First-principles data

HSE gives the francium sodium nickel fluoride Fr₂NaNiF₆ (I4/mmm, no. 139) a largest unsigned sphere-projected magnetic moment among nickel sites of 0.86 μ_B.
r²SCAN predicts that Ti3VAl2 (Cmmm) has an average vanadium spin moment with its induced spin polarisation included of 0.80 μ_B.